crystal, space group, functional, result
C10H14Cl4CoN4, "C2/c, #15", r2SCAN+rVV10, unit cell volume (Z = 4) 1497 Å³
BiCdO2Cl, "P4mm, #99", r2SCAN+rVV10, unit cell volume 99.95 Å³; number of atoms in the cell 5